DFT results

CuS in P42/mmc; PBE+U; unit cell volume (4 atoms) 73.34 Å³
CdMoN2 in P63mc; r²SCAN; conventional cell volume 95.30 Å³; number of atoms in the cell 8
orthorhombic NdZn2 in Imma, No. 74; r²SCAN; unit cell volume (12 atoms) 253.4 Å³; volume per atom 21.12 Å³
tetragonal FeCu3Co4Mn4Ni4 in I4mm, No. 107; PET-OMat-S (machine-learned potential); volume of the conventional unit cell (Z = 2) 370.6 Å³; volume per atom 11.58 Å³
monoclinic CrPSe3 in C2/m, No. 12; r²SCAN; volume of the conventional unit cell (Z = 4) 480.8 Å³
monoclinic Mg2ZrO4 in C2/m, No. 12; r²SCAN; unit-cell volume (Z = 2) 180.6 Å³
Fr2Ta4O11 in P-3m1; r²SCAN; unit cell volume (17 atoms) 254.7 Å³
monoclinic Na3Pa2NpTe6 in C2/m, No. 12; r2SCAN+rVV10; conventional cell volume 760.8 Å³; number of formula units Z 2
L12 Ni3Cu; r²SCAN; cell volume V (4 atoms) 42.76 Å³; volume per atom 10.69 Å³
VCoAs in Pnma; GGA-PBEsol; cell volume (Z = 4) 148.1 Å³
monoclinic Ge6Se2Te3S in C2, No. 5; r²SCAN; unit cell volume (24 atoms) 612.0 Å³
hexagonal MgZnGe in P6_3/mmc, No. 194; HSEsol; unit cell volume 110.6 Å³; number of atoms in the cell 6